DFT results

[HSE06+D3(BJ)] As4Se4I3Br (Cm): unit cell volume (24 atoms) = 662.1 Å³, volume per atom = 27.59 Å³
[HSE06] Rb2AuAs (Cmcm): volume of the conventional unit cell = 538.5 Å³, number of atoms in the cell = 16
[r2SCAN] Sc4FeSe (Pnma): conventional cell volume (24 atoms) = 489.1 Å³
[PBEsol] AgAu3Sb (C2/c): unit-cell volume = 367.2 Å³, number of atoms in the cell = 20
[HSEsol] trirutile Ta2VO6: conventional cell volume (Z = 2) = 203.6 Å³
[r2SCAN] KVO3·H2O (Pnma): unit cell volume = 400.3 Å³, number of formula units Z = 4
[LDA] In3GaTe2Se2 (F222): conventional cell volume = 868.5 Å³, number of atoms in the cell = 32
[r2SCAN+rVV10] C7H8S (P2_1): cell volume (32 atoms) = 325.9 Å³